Computed values

Within N12-SX, Rb<sub>2</sub>HgGeSe<sub>4</sub> (100) in I-4, #82 (15.5 Å thick layer) is found to have a surface electron affinity of 3.42 eV.
The (001) facet of calcium manganese hafnium oxide (Ca<sub>2</sub>MnHfO<sub>6</sub>) in P2<sub>1</sub>/c, #14 (terminated by 2 O over MnHf, from the bulk band edges) was studied in r²SCAN+U, where its surface electron affinity equals 4.00 eV.
The (0001) facet of lanthanum manganese carbide (La<sub>11</sub>Mn<sub>3</sub>C<sub>18</sub>) in R-3, #148 (terminated by La over La<sub>9</sub>Mn<sub>3</sub>C<sub>18</sub>, from the bulk band edges) was studied in DFT-HSE06, where its surface electron affinity equals 2.13 eV.
Within DFT-r2SCAN, the (010) facet of zinc beryllium selenide (ZnBeSe<sub>2</sub>) in Pmc2<sub>1</sub>, #26 (terminated by Se over Be, from the bulk band edges) is found to have a surface electron affinity of 3.04 eV.
Within r²SCAN+rVV10, HgC<sub>4</sub>N<sub>3</sub>H<sub>5</sub>Cl<sub>2</sub> (001) in P2<sub>1</sub>/m, #11 (terminated by H over C and 2 H, from the bulk band edges) is found to have a surface electron affinity of 3.00 eV.
Within r²SCAN+rVV10, the (100) facet of strontium indium phosphide (Sr<sub>3</sub>In<sub>2</sub>P<sub>4</sub>) in Pnnm, #58 (terminated by half a plane of Sr over In, from the bulk band edges) is found to have a surface electron affinity of 2.47 eV.
The (10-11) surface of Cu3NbSeS3 in R3m (ending in half a plane of Cu over 2 S, from the bulk band edges) was studied in DFT-r2SCAN, where its surface electron affinity equals 3.01 eV.